* Cu2CrSe4 in I-42m, No. 121: r²SCAN+rVV10 convex hull distance ΔE_hull 144 meV per atom, E_coh 3.56 eV atom⁻¹, mass density 5.39 g cm⁻³
* ordered KIn1.5Ga0.5I3 in C2/m, No. 12: r²SCAN+rVV10 convex hull distance ΔE_hull 75 meV per atom, E_coh 2.62 eV atom⁻¹, mass density 4.26 g cm⁻³, formation energy E_f calculated with spin–orbit coupling (SOC) -0.810 eV atom⁻¹
* K2InSi4O10(OH) in P21/m, No. 11: r²SCAN convex hull distance ΔE_hull 0.0 meV per atom, E_coh 5.59 eV atom⁻¹, mass density 3.09 g cm⁻³
* C12H11BrN2O2 in P-1, No. 2: r²SCAN+rVV10 convex hull distance ΔE_hull 272 meV per atom, E_coh 4.96 eV atom⁻¹, mass density 1.71 g cm⁻³
* K2BiIO6 in Fm-3m, No. 225: r²SCAN convex hull distance ΔE_hull 0.0 meV per atom, E_coh 3.40 eV atom⁻¹, mass density 5.76 g cm⁻³, formation energy E_f calculated with spin–orbit coupling (SOC) -1.102 eV atom⁻¹
* Ba2BiAlSe5 in Cmc21, No. 36: r²SCAN+rVV10 convex hull distance ΔE_hull 0.0 meV per atom, E_coh 4.23 eV atom⁻¹, mass density 5.64 g cm⁻³, formation energy E_f calculated with spin–orbit coupling (SOC) -1.502 eV atom⁻¹
* CaCN2 in R-3m, No. 166: r²SCAN convex hull distance ΔE_hull 0.0 meV per atom, E_coh 5.84 eV atom⁻¹, mass density 2.30 g cm⁻³ [experiment: density 2.29 g/cm³ (hexagonal, 298 K)]
* Cs2PaF7 in C2/c, No. 15: r²SCAN convex hull distance ΔE_hull 0.0 meV per atom, E_coh 5.16 eV atom⁻¹, mass density 5.67 g cm⁻³, formation energy E_f calculated with spin–orbit coupling (SOC) -3.782 eV atom⁻¹
* KAg2PSe4 in I-42m, No. 121: r²SCAN+rVV10 convex hull distance ΔE_hull 2 meV per atom, E_coh 3.16 eV atom⁻¹, mass density 4.93 g cm⁻³
* C26H30N4O9 in C2, No. 5: r²SCAN+rVV10 convex hull distance ΔE_hull 307 meV per atom, E_coh 4.77 eV atom⁻¹, mass density 1.45 g cm⁻³
* Sr5O4 in I4/m: r²SCAN convex hull distance ΔE_hull 94 meV per atom, E_coh 4.81 eV atom⁻¹, mass density 4.60 g cm⁻³
* Tl3Sc2VS6 in C2/m, No. 12: r²SCAN convex hull distance ΔE_hull 33 meV per atom, E_coh 4.41 eV atom⁻¹, mass density 5.82 g cm⁻³, formation energy E_f calculated with spin–orbit coupling (SOC) -1.313 eV atom⁻¹
* RbLa2NbO6 in C2/m: r²SCAN convex hull distance ΔE_hull 0.0 meV per atom, E_coh 6.48 eV atom⁻¹, mass density 5.66 g cm⁻³
* Ba3CuNb2O9 in C2/m, No. 12: r²SCAN+U convex hull distance ΔE_hull 0.0 meV per atom, mass density 6.48 g cm⁻³
* Ag2O in Ibam, No. 72: r²SCAN convex hull distance ΔE_hull 16 meV per atom, E_coh 2.99 eV atom⁻¹, mass density 7.76 g cm⁻³ [experiment: Ag2O (Pn-3m): density 7.14 g/cm³ (298 K); Ag2O (cubic, Pn-3m): cohesive energy 2.9219 eV per atom (0 K)]
* RbSrPS4 in P21/m, No. 11: r²SCAN+rVV10 convex hull distance ΔE_hull 0.0 meV per atom, E_coh 4.05 eV atom⁻¹, mass density 2.97 g cm⁻³